First-principles data

Ag$_7$CuMg$_8$Sb$_8$ (C2, no. 5), temperature: 300; self-consistent phonons (a learned potential corrected by r2SCAN+rVV10, on DFT's structure as the potential relaxed it when warm); vibrational free energy at 300 K by SCPH in a potential corrected to r2SCAN: -45.0 meV per atom; vibrational entropy at 300 K by SCPH in a potential corrected to r2SCAN: 972 J/(mol K); temperature from which it is stable by SCPH in a potential corrected to r2SCAN: 0.0 K; anharmonicity σ, without zero-point motion, at 300 K by SCPH in a potential corrected to r2SCAN: 0.31
InScTe$_3$ (R3m, no. 160), temperature: 300; self-consistent phonons (a learned potential corrected by r2SCAN+rVV10, on DFT's structure as the potential relaxed it when warm); vibrational free energy at 300 K by SCPH in a potential corrected to r2SCAN: -52.5 meV per atom; vibrational entropy at 300 K by SCPH in a potential corrected to r2SCAN: 213.5 J/(mol K); temperature from which it is stable by SCPH in a potential corrected to r2SCAN: 0.0 K; anharmonicity σ, without zero-point motion, at 300 K by SCPH in a potential corrected to r2SCAN: 0.24